| compound | space group | functional | remark | result |
|---|---|---|---|---|
| C6HOF5 | P21/c, monoclinic | r2SCAN+rVV10 | - | unit cell volume 559.5 Å³; number of atoms in the cell 52; volume per atom 10.76 Å³ |
| Y4MnFe3O12 | P21/c | r2SCAN meta-GGA | - | volume of the unit cell (40 atoms) 448.8 Å³ |
| Sr6Se2TeS3 | Cm, monoclinic | GGA-PBEsol | doubtful: it relaxed to a cell whose proportions differ from the given one's by over 8% | cell volume V 699.0 Å³; number of atoms in the cell 24 |
| K2Ba2GaGe2 | Pm | r2SCAN meta-GGA | - | volume of the conventional unit cell (Z = 10) 2996 Å³ |
| Sc2PBi | P63/mmc | r2SCAN meta-GGA | - | unit cell volume (Z = 2) 181.0 Å³; volume per atom 22.63 Å³ |
| Tl3SbO3 | R3m | MACE-MPA-0 (machine-learned potential) | - | unit-cell volume (hexagonal axes) 507.2 Å³; number of formula units Z 3; volume per atom 24.15 Å³ |
| InGa2AlAs4 (indium gallium aluminum arsenide) | R3m, rhombohedral | AM05 | - | unit cell volume (hexagonal axes, 24 atoms) 581.4 Å³ |
| Ti3MoN4 (titanium molybdenum nitride) | Pm-3m, cubic | r2SCAN meta-GGA | - | unit-cell volume 77.04 Å³; number of atoms in the cell 8 |
| Sn-Au compound SnAu | R-3m, rhombohedral | GGA-PBEsol | - | volume of the conventional unit cell (hexagonal axes) 133.6 Å³; number of formula units Z 3 |
| CaCdSi2P4 | Pc | HSE06 hybrid DFT | - | unit cell volume 358.7 Å³; number of formula units Z 2 |
| Nb-W-Mo compound NbWMo | Fmm2, orthorhombic | r2SCAN meta-GGA | - | cell volume (12 atoms) 196.9 Å³ |
| Sr2(CO3)(SeO3) | P21/m | GGA-PBEsol | - | unit cell volume 281.0 Å³; number of formula units Z 2 |
| Zr-Ti-Au-Ag compound ZrTi7Au2Ag2 | I4mm, tetragonal | r2SCAN meta-GGA | - | unit cell volume 421.9 Å³; number of formula units Z 2 |
| Mg2Si (magnesium silicide) | P4/nmm, tetragonal | GGA-PBEsol | - | volume of the conventional unit cell (6 atoms) 118.3 Å³ |
| Ni3Sn-type Al3La | P63/mmc, hexagonal | GGA-PBE | - | unit cell volume 178.8 Å³; number of atoms in the cell 8 |
| Cu2HgPbS4 (copper mercury lead sulfide) | I-42m, tetragonal | mBEEF | - | unit-cell volume (Z = 2) 358.6 Å³ |
| SrPd3Si (strontium palladium silicide) | P4/nmm, tetragonal | r2SCAN meta-GGA | - | volume of the unit cell 189.1 Å³; number of formula units Z 2 |
| Rh2ScB2C | I4/mmm, tetragonal | r2SCAN meta-GGA | - | unit cell volume (12 atoms) 140.9 Å³ |
| Cs2NaBiCl6 | Fm-3m | r2SCAN+rVV10 | - | unit cell volume 1248 Å³; number of atoms in the cell 40; volume per atom 31.21 Å³ |
| L12 FeNi3 | Pm-3m, cubic | SCAN | - | cell volume 42.78 Å³; number of atoms in the cell 4 |
| L10 GaMn | - | SevenNet-0 (machine-learned potential) | - | unit cell volume 26.95 Å³; number of formula units Z 1; volume per atom 13.47 Å³ |
| Cd2HgSe3 | Cc | revPBE0 | - | unit cell volume 713.2 Å³; number of formula units Z 4 |
| Zn2GeGa5 | P3m1, trigonal | PET-MAD-S 1.6 (machine-learned potential) | - | conventional cell volume 157.9 Å³; number of formula units Z 1; volume per atom 19.74 Å³ |
| Co7Sn | Fm-3m | GGA-PBEsol | - | cell volume 367.5 Å³; number of formula units Z 4 |
| Sr3CoTaO7 | Aea2 | r2SCAN+U | - | conventional cell volume 648.0 Å³; number of formula units Z 4; volume per atom 13.50 Å³ |
| Cu3P (copper phosphide) | P63/mmc, hexagonal | PET-OMat-S (machine-learned potential) | - | volume of the unit cell (8 atoms) 101.9 Å³ |
| Al2SiGeTe6 | Cm, monoclinic | rVV10 | - | unit cell volume (20 atoms) 609.8 Å³ |
| CdSnO3 | R3c | MACE-MPA-0 (machine-learned potential) | - | volume of the conventional unit cell (hexagonal axes) 385.3 Å³; number of formula units Z 6; volume per atom 12.84 Å³ |
| YLuV2O8 | I-4 | HSE06 hybrid DFT | - | conventional cell volume (Z = 2) 277.4 Å³ |
| Fe-Al compound Fe3Al | Fm-3m, cubic | OFR2 | - | unit-cell volume 184.0 Å³; number of atoms in the cell 16 |
| Zr2Nb2C3 (zirconium niobium carbide) | R-3m, rhombohedral | r2SCAN meta-GGA | - | volume of the conventional unit cell (hexagonal axes) 284.3 Å³; number of atoms in the cell 21 |
| SnCa4SBr2 | Cccm, orthorhombic | r2SCAN+rVV10 | - | unit cell volume 904.3 Å³; number of formula units Z 4 |